{"compound": "Ge2Sc5", "space_group": "C2/c", "method": "DFT (r2SCAN)", "magnetic moment [μB per atom]": 0.00}